Simulation summary

With DFT (r2SCAN), we obtain for TmAgS2 [I41md] a unit cell volume of 340.2 Å³ and a number of atoms in the cell of 16. With DFT (PBEsol), we obtain for ordered Ta2.5Nb0.5Si2 [P4/m, no. 83] a unit-cell volume of 155.0 Å³ and a number of atoms in the cell of 10. With hybrid DFT (HSE06), we obtain for the Nb-W-Ta compound Nb2W3Ta4 [P-3m1, no. 164] a cell volume of 153.9 Å³, a number of formula units Z of 1 and a volume per atom of 17.10 Å³. Calculations on ZrRuPBr [Pmm2] with PET-OMAD-S (machine-learned potential) yield a conventional cell volume of 85.65 Å³ and a number of atoms in the cell of 4. With DFT (r2SCAN), we obtain for ZrTi2N4 [Cmcm] a volume of the conventional unit cell of 290.5 Å³, a number of atoms in the cell of 28 and a volume per atom of 10.38 Å³. Calculations on the cesium copper iridium iodide Cs2CuIrI6 [Fm-3m, no. 225] with DFT (r2SCAN) yield a unit cell volume of 1433 Å³ and a number of formula units Z of 4. With DFT (r2SCAN), we obtain for BiBr2CaClPb2 [P4/mmm, no. 123] a conventional cell volume of 246.6 Å³ and a number of formula units Z of 1. With r2SCAN+rVV10, we obtain for the mercury antimonide HgSb2 [P-3m1, no. 164] a cell volume of 85.65 Å³ and a number of formula units Z of 1. Calculations on the barium phosphide Ba5P4 [Cmce, no. 64] with DFT (r2SCAN) yield a cell volume (Z = 4) of 1184 Å³. Calculations on the potassium chromium tin oxide KCrSnO4 [Pm, no. 6] with r2SCAN+U yield a unit cell volume of 103.4 Å³ and a number of formula units Z of 1. Calculations on Al3InN8Si2Zn2 [C2, no. 5] with DFT (PBEsol) (remark: doubtful: it relaxed to a cell whose proportions differ from the given one's by over 8%) yield a cell volume V of 349.0 Å³, a number of formula units Z of 2 and a volume per atom of 10.91 Å³. With r2SCAN+SOC, we obtain for Cs4CaF5 [I4/m] a unit cell volume (Z = 2) of 577.3 Å³. With r2SCAN+SOC, we obtain for the Nb-Ru-Mo compound NbRuMo2 [Imm2, no. 44] a cell volume V of 125.5 Å³ and a number of atoms in the cell of 8. Calculations on the silver copper aluminum selenide AgCu2AlSe4 [I-42m, no. 121] with DFT (r2SCAN) yield a conventional cell volume (16 atoms) of 357.1 Å³. Calculations on ScIn2Al3Mg3O12 [Cm] with DFT (r2SCAN) yield a cell volume (Z = 2) of 463.2 Å³. Calculations on CsAg2SnCl8 [P-1] with r2SCAN+rVV10 yield a volume of the unit cell (Z = 1) of 336.2 Å³. With SevenNet-0 (machine-learned potential), we obtain for the hafnium tungsten nitride HfWN2 [P4/mmm, no. 123] a unit cell volume (4 atoms) of 44.25 Å³. Calculations on Mg6Se5Te [C2/m, no. 12] with LAK yield a unit cell volume of 523.8 Å³ and a number of atoms in the cell of 24. Calculations on NaB2NbO6 [R-3] with r2SCAN+D3(BJ)-ATM yield a unit cell volume (hexagonal axes, Z = 3) of 323.8 Å³ and a volume per atom of 10.79 Å³. Calculations on the titanium vanadium carbide TiV2C3 [C2/m, no. 12] with DFT (r2SCAN) yield a volume of the unit cell of 222.5 Å³ and a number of atoms in the cell of 24. Calculations on HfSSe [P3m1, no. 156] with DFT-LDA yield a unit cell volume (3 atoms) of 65.69 Å³. Calculations on the sodium copper vanadium fluoride Na2CuVF6 [P21/c, no. 14] with PBE+U yield a cell volume of 306.8 Å³ and a number of formula units Z of 2. Calculations on Be2Mg2SeTe3 [P-4m2, no. 115] with DFT-LDA yield a unit cell volume of 199.5 Å³ and a number of formula units Z of 1. Calculations on Li2UO4 [I4/mmm] with MACE-MPA-0 (machine-learned potential) yield a cell volume V of 204.1 Å³, a number of formula units Z of 2 and a volume per atom of 14.58 Å³.